Simulation summary

DFT (LDA) gives Mo2SSe2Te (P3m1, trigonal) (+0.75% isotropic strain within the (0001) plane) (remark: doubtful: the gap is so narrow that the bands may be inverted) a reciprocal of the direction-averaged inverse hole effective mass of 0.928 m₀.
LDA+SOC gives MgBeSe2 (P3m1, trigonal) a reciprocal of the direction-averaged inverse hole effective mass of 0.505 m₀.
Experiment gives unstrained CdTe (zincblende, F-43m) a hole mass of 0.66 m_e. DFT (LDA) gives CdTe (+1.5% (001) biaxial strain, out-of-plane dimension fixed) a reciprocal of the direction-averaged inverse hole effective mass of 0.117 m₀, a strain energy of 4.014 meV/atom and a ⟨σ∥⟩ (tension positive) of 1.407 GPa.
revPBE gives LaYAl2O6 (R32, rhombohedral) (+1.2% strain applied along the [0001] axis) (remark: doubtful) a reciprocal of the direction-averaged inverse hole effective mass of 1.652 m₀.
DFT (r2SCAN) gives Sc2GaBiO6 (Cm, monoclinic) (remark: doubtful) a reciprocal of the direction-averaged inverse hole effective mass of 1.646 m₀.
DFT (PBEsol) gives ordered Ga0.5Al0.5N (P3m1, trigonal) a reciprocal of the direction-averaged inverse hole effective mass of 0.686 m₀, a modulus of rigidity (Hill average) of 112.4 GPa, an E_VRH of 283.1 GPa, an elastic tensor component C11 of 362.0 GPa and an elastic tensor component C12 of 132.3 GPa.
MS2 gives β-Li3Sb (+1.6% isotropic strain within the (001) plane) a reciprocal of the direction-averaged inverse hole effective mass of 0.321 m₀, a strain energy of 1.173 meV/atom and a ⟨σ∥⟩ (tension positive) of 0.678 GPa.
DFT (PBE) gives rock-salt CaS (Fm-3m) (at 3 GPa) a reciprocal of the direction-averaged inverse hole effective mass of 0.489 m₀, a modulus of rigidity (Hill average) of 43.73 GPa, an E_VRH of 108.4 GPa, an elastic tensor component C11 of 153.5 GPa and an elastic tensor component C12 of 27.07 GPa.
rev-vdW-DF2 gives Sn2OF2 (C2/m, monoclinic) (+0.5% isotropic strain within the (001) plane) (remark: doubtful: the k-points may have missed a band edge, or a crossing of bands) a reciprocal of the direction-averaged inverse hole effective mass of 0.940 m₀.
DFT (PBEsol) predicts that ScAuGe (F-43m, cubic) has a reciprocal of the direction-averaged inverse hole effective mass of 0.240 m₀.
DFT (PBEsol) gives CdMg2N2 (P-3m1, trigonal) (remark: doubtful) a reciprocal of the direction-averaged inverse hole effective mass of 1.073 m₀.
DFT (LDA) predicts that Al2GaN3 (I4/mmm, tetragonal) (using the Sc2GaN3 cell parameters) has a reciprocal of the direction-averaged inverse hole effective mass of 0.747 m₀.